First-principles data

Formula & Space group & Functional & Remark & Result \\
\hline
Y8NiPd2 & C2/m & r²SCAN & - & hull distance 68 meV atom⁻¹; atomisation energy per atom 4.52 eV atom⁻¹; DOS at the Fermi level 0.89 per eV per atom; bare linear specific-heat coefficient γ_b 23.1 mJ/(mol K²); crystallographic density D_x 5.68 g/cm^3 \\
Y2NiRu & P4/mmm & r²SCAN & - & hull distance 0.0 meV atom⁻¹; atomisation energy per atom 5.15 eV atom⁻¹; DOS at the Fermi level 0.37 per eV per atom; bare linear specific-heat coefficient γ_b 3.52 mJ/(mol K²); crystallographic density D_x 7.24 g/cm^3 \\
Sc2ZrNi9 & P63/mmc & r²SCAN & - & hull distance 14 meV atom⁻¹; atomisation energy per atom 5.04 eV atom⁻¹; DOS at the Fermi level 0.84 per eV per atom; bare linear specific-heat coefficient γ_b 23.8 mJ/(mol K²); crystallographic density D_x 7.63 g/cm^3 \\
SmPdSn & Pnma & r²SCAN & 4f levels left out & hull distance 0.0 meV atom⁻¹; DOS at the Fermi level 0.54 per eV per atom; bare linear specific-heat coefficient γ_b 3.78 mJ/(mol K²); crystallographic density D_x 9.09 g/cm^3; ΔE_f with SOC -0.980 eV atom⁻¹ \\
Ca3Zn4Si2 & C2/m & r²SCAN & - & hull distance 25 meV atom⁻¹; atomisation energy per atom 2.82 eV atom⁻¹; DOS at the Fermi level 0.30 per eV per atom; bare linear specific-heat coefficient γ_b 6.30 mJ/(mol K²); crystallographic density D_x 3.85 g/cm^3 \\
Fe2Ru4GaAl & P4/mmm & r²SCAN & - & hull distance 0.0 meV atom⁻¹; atomisation energy per atom 5.43 eV atom⁻¹; DOS at the Fermi level 0.62 per eV per atom; bare linear specific-heat coefficient γ_b 11.68 mJ/(mol K²); crystallographic density D_x 9.68 g/cm^3 \\
AgZnGa4 & P2/c & r²SCAN & - & hull distance 114 meV atom⁻¹; atomisation energy per atom 2.52 eV atom⁻¹; DOS at the Fermi level 0.32 per eV per atom; bare linear specific-heat coefficient γ_b 4.50 mJ/(mol K²); crystallographic density D_x 7.22 g/cm^3 \\
BaCu4SbP2 & P4/mmm & r²SCAN & - & hull distance 54 meV atom⁻¹; atomisation energy per atom 3.77 eV atom⁻¹; DOS at the Fermi level 0.36 per eV per atom; bare linear specific-heat coefficient γ_b 6.72 mJ/(mol K²); crystallographic density D_x 6.30 g/cm^3; ΔE_f with SOC -0.402 eV atom⁻¹ \\
Ta4SiSe8 & F-43m & r²SCAN & - & hull distance 130 meV atom⁻¹; atomisation energy per atom 5.12 eV atom⁻¹; DOS at the Fermi level 0.64 per eV per atom; bare linear specific-heat coefficient γ_b 19.5 mJ/(mol K²); crystallographic density D_x 8.17 g/cm^3; ΔE_f with SOC -0.756 eV atom⁻¹ \\
BaRh3Zn2 & P6/mmm & r²SCAN & - & hull distance 34 meV atom⁻¹; atomisation energy per atom 3.90 eV atom⁻¹; DOS at the Fermi level 0.72 per eV per atom; bare linear specific-heat coefficient γ_b 10.20 mJ/(mol K²); crystallographic density D_x 8.84 g/cm^3 \\
Zr4IrCu & I422 & r²SCAN & - & hull distance 20 meV atom⁻¹; atomisation energy per atom 6.06 eV atom⁻¹; DOS at the Fermi level 1.04 per eV per atom; bare linear specific-heat coefficient γ_b 14.76 mJ/(mol K²); crystallographic density D_x 8.82 g/cm^3; ΔE_f with SOC -0.427 eV atom⁻¹ \\
GdMgIn & P-62m & r²SCAN & - & hull distance 0.0 meV atom⁻¹; atomisation energy per atom 3.20 eV atom⁻¹; DOS at the Fermi level 0.15 per eV per atom; bare linear specific-heat coefficient γ_b 1.02 mJ/(mol K²); crystallographic density D_x 6.32 g/cm^3 \\